Calculated properties

tetragonal F7 Rb3 Si1 (P4/mbm) was studied in r2SCAN meta-GGA, where its shear modulus μ equals 15.1 GPa, its Young's modulus (Y) equals 39.2 GPa, its Poisson's ratio (μ) equals 0.30, its D_calc equals 3.84 g/cc, its bulk modulus −V(∂P/∂V) equals 31.5 GPa and its universal elastic anisotropy index equals 1.6.